Computed values

trigonal Cd3Te2S [P3m1]
functional: G₀W₀@r²SCAN
G₀W₀ onset energy for fast impact ionization by hot electrons: 7.06 eV
computed G0W0 band gap used for the impact ionization rates: 1.23 eV
hole energy at the onset of rapid impact ionization from G₀W₀: 7.8 eV
hot-electron lifetime 15 eV above the conduction band edge (G0W0): 0.62 fs